Formula, Symmetry, Functional, Remark, Net magnetic moment [μB/formula unit]
Rb2CrMoN4, R3, r²SCAN, -, 0.00
MgSiAs2, Pmc21, r²SCAN, -, 0.00
AcWN3, R3c, r²SCAN, -, 0.00
PbCrF6, I4/m, PBEsol+SOC, another spin order may be lower, 2.00